Computed values

formula	symmetry	system	method	complexity factor with 10²⁰ electrons per cm³ at 300 K	ratio of the best axis's peak power factor with electrons at 300 K to the worst axis's at that doping	complexity factor with 10²⁰ holes per cm³ at 300 K	ratio of the best axis's peak power factor with holes at 300 K to the worst axis's at that doping
hexagonal KZnAs	No. 194	temperature: 300, doping: 20	r²SCAN	1.0	4.6	1.9	36.1